Calculated properties

| Crystal | Symmetry | Case | Method | Remark | Calculated band gap energy at the crystal face [eV] |
|---|---|---|---|---|---|
| (101)-oriented YMnAlO$_5$ surface | #55 | half a layer of O termination above half a layer of Al, half a layer of Al, YO$_4$, half a layer of O and 2 Mn | r²SCAN+U | - | 1.08 |
| PrB3O6 | C2/c | (010) surface, ending in 2 B over 2 O | r²SCAN | 4f levels left out | 6.08 |
| (11$\bar{2}$)-oriented C$_3$H$_6$N$_7$NaO$_2$ surface | #15 | half a layer of Na$_2$H$_6$ termination above CH$_2$NO$_2$ | r²SCAN+rVV10 | - | 4.45 |
| (001)-oriented Sr$_2$V$_2$O$_7$ surface | #2 | O termination above O and SrO | r²SCAN | - | 2.88 |
| (100)-oriented Ca$_2$MnO$_4$ surface | #139 | Ca$_2$MnO$_4$ termination above Ca$_2$MnO$_4$ | r²SCAN+U | - | 0.86 |
| (100)-oriented BaCu$_3$InS$_4$ surface | #40 | half a layer of Ba termination above S | r²SCAN | - | 1.15 |
| Er(OH)3 | P63/m | (11-20) surface, ending in 2 H over O and O | r²SCAN | 4f levels left out | 4.23 |
| (10$\bar{2}$)-oriented Sn$_3$(PO$_4$)$_2$ surface | #14 | O termination above O and 2 Sn | r²SCAN | - | 3.75 |
| (001)-oriented SnBrCl surface | #62 | Br termination above Sn | r²SCAN+rVV10 | - | 2.92 |
| (110)-oriented heterosite FePO$_4$ surface | - | O termination above O, P, half a layer of O, Fe, half a layer of O, O, O and P | r²SCAN+U | - | 0.88 |
| (0001)-oriented BaNb$_2$V$_2$O$_{11}$ surface | #166 | half a layer of Ba termination above O | r²SCAN | - | 2.62 |
| SrV2O(PO4)2 | Pnma | (001) surface, ending in O over O and VO2P | r²SCAN+U | - | 0.81 |